DFT results

Task: estimate the DFT-HSE06 result for Mg<sub>3</sub>Zn<sub>5</sub>O<sub>8</sub> (space group No. 156).
Answer: magnetic moment 0.00 μB per formula unit

Task: estimate the DFT-r2SCAN result for Sc3MgRu2 (space group P4/mmm).
Answer: M<sub>tot</sub> per f.u. 0.00 μB

Task: estimate the DFT-r2SCAN result for ZnIn<sub>2</sub>SnP<sub>4</sub> (space group No. 121).
Answer: net moment per formula unit 0.00 μB

Task: estimate the DFT-HSE06 result for CuSbTe<sub>2</sub> (space group No. 186).
Answer: total magnetic moment 0.00 μB per formula unit